With r2SCAN meta-GGA, we obtain for Mg1 S3 Se1 Zn3 (Amm2, No. 38) (-1% biaxial strain in the (001) plane) a distance from selenium to the furthest atom in its first coordination sphere of 2.453 Å and a strain perpendicular to the (001) plane of 1.224 %.